First-principles data

La8RuGe2 (#12), 99Ru Mössbauer effect by r2SCAN → δ_IS (Ru, rel. to Ru metal) 0.28 mm/s, signed quadrupole coupling constant (QCC) of Ru -0.49 mm/s, principal EFG component V_zz at the Ru site -6.35 ×10²¹ V/m², (V_xx − V_yy)/V_zz at the Ru site 0.22
NdCu3Ru4O12 (Im-3), 99Ru Mössbauer spectrum by r2SCAN → δ_IS (Ru, rel. to Ru metal) -0.36 mm/s, signed quadrupole coupling constant (QCC) of Ru 0.28 mm/s, principal EFG component V_zz at the Ru site 3.64 ×10²¹ V/m², (V_xx − V_yy)/V_zz at the Ru site 0.99